First-principles data

Formula	Space group	Theory	Result
LuGa3C3	Cc	DFT-r2SCAN	unit cell volume 369.4 Å³; number of formula units Z 4
PtTa	P4/mmm	PBEsol+SOC	unit-cell volume 31.73 Å³; number of formula units Z 1
Ta3AuAl2C	Fd-3m	DFT-r2SCAN	unit cell volume 1658 Å³; number of atoms in the cell 112; volume per atom 14.80 Å³
Hg₃BiSe₄Br	P6₃mc	r2SCAN+rVV10	unit-cell volume 508.7 Å³; number of atoms in the cell 18
Pd₄Ca₂SiGeAs₂	Amm2	PET-MAD-S 1.6 (machine-learned potential)	cell volume 368.4 Å³; number of formula units Z 2
Ca6STeSe4	C2/m	DFT-r2SCAN	unit-cell volume 642.3 Å³; number of formula units Z 2
hcp Cu	P6₃/mmc	SevenNet-l3i5 (machine-learned potential)	volume of the unit cell 23.57 Å³; number of atoms in the cell 2
Mn₄Ca₃SrO₁₂	Pm	r2SCAN+U	unit cell volume 209.8 Å³; number of formula units Z 1
PtBaTe₂	Cmcm	DFT-HSE06	cell volume V 553.8 Å³; number of atoms in the cell 16
CH₂O₂F₂	C2/c	DFT-r2SCAN	unit-cell volume 275.2 Å³; number of formula units Z 4; volume per atom 9.830 Å³
YNaTe₂	R-3m	DFT-PBE	unit cell volume (hexagonal axes) 385.3 Å³; number of atoms in the cell 12
Sn₄MgSe₅	I4/m	MACE-MPA-0 (machine-learned potential)	cell volume (Z = 2) 534.5 Å³
Ti₂Ge₂SbTe	P4/nmm	DFT-r2SCAN	unit cell volume (Z = 2) 242.2 Å³
HfTiSe₄	Imma	PBE+rVV10L	volume of the unit cell (24 atoms) 568.5 Å³; volume per atom 23.69 Å³
Ni₈LaP₅	Pmmn	DFT-r2SCAN	unit cell volume (Z = 2) 352.2 Å³
Pt3Cd	Pm-3m	GAM	volume of the unit cell 67.47 Å³; number of formula units Z 1